crystal; symmetry; system; theory; remark; result
trigonal WV2S2Se4; P3m1; +3% shear strain between [11-20] and [1-100]; N12; -; "DOS within ~0.2 eV of EF 0.514 states/eV per atom; spin polarisation near the Fermi level -3.67 %; maximum local spin moment 0.576 μB"
trigonal ordered SnS0.5SeTe0.5; P3m1; -; r²SCAN+SOC; -; DOS within ~0.2 eV of EF 0.146 states/eV per atom
AuAsTe; Cm; (010) surface, 10.0 Å film; LDA; -; DOS within ~0.2 eV of EF 0.382 states/eV per atom
trigonal Co3CuSn4; P3m1; -; r²SCAN+rVV10; doubtful; "DOS within ~0.2 eV of EF 0.649 states/eV per atom; spin polarisation near the Fermi level -33.69 %"
tetragonal Sn4CdS4Te; I4/m; on the lattice of Pb4CdS4Te; PBEsol; -; DOS within ~0.2 eV of EF 0.043 states/eV per atom
Y2FeNiGe4; Amm2; (010) surface, 10.2 Å film; HSE06; -; "DOS within ~0.2 eV of EF 0.346 states/eV per atom; spin polarisation near the Fermi level 6.66 %; maximum local spin moment 3.243 μB"
(11-20)-oriented trigonal ordered Sr0.5Ca0.5AuSn surface; P-3m1; 7.2 Å film; HSE06; -; DOS within ~0.2 eV of EF 0.365 states/eV per atom
hexagonal SrPt6B2; P6/mmm; -; vdW-DF-cx; -; DOS within ~0.2 eV of EF 0.275 states/eV per atom